formula, space group, functional, remark, result
Sc2AlGaN4, Cm, DFT (r2SCAN), doubtful: it includes the strain energy of another functional's geometry, excess enthalpy over a mechanical mixture of C2/m ScAlN2 and C2/m ScGaN2 2.999 meV per atom
YbAl2S4, Cccm, hybrid DFT (HSE06), -, theoretical smallest valence-to-conduction band separation at the same k-point 3.27 eV
"SnS:Na ([Na] = 10^18.4 cm⁻³, growth temperature 350 °C, anion share 1)", -, VASP (PBEsol), "in holes, at the solubility limit", log10 of the doping limit per cubic centimeter 20.21
Pb2CdF6, Immm, PBE0, -, theoretical smallest valence-to-conduction band separation at the same k-point 6.22 eV; density 7.37 g/cm3; energy relative to the most stable decomposition products 13 meV per atom